Q: What does r2SCAN give for ScPd9Bi2 (P4/mmm)?
A: The plasma frequency is 2.71 eV, the rms Fermi velocity is 3.58 ×10⁵ m/s, the resistivity times mean free path is 26.6 ×10⁻¹⁶ Ω m², the lowest plasma frequency is 2.04 eV, the highest plasma frequency is 2.99 eV and the resistivity times mean free path along best axis is 22.0 ×10⁻¹⁶ Ω m².

Q: What does r2SCAN give for rhombohedral Sc4Ni2Ru (R-3m)?
A: The plasma frequency is 3.95 eV, the rms Fermi velocity is 4.50 ×10⁵ m/s, the resistivity times mean free path is 14.5 ×10⁻¹⁶ Ω m², the lowest plasma frequency is 3.87 eV, the highest plasma frequency is 4.09 eV and the resistivity times mean free path along best axis is 13.8 ×10⁻¹⁶ Ω m².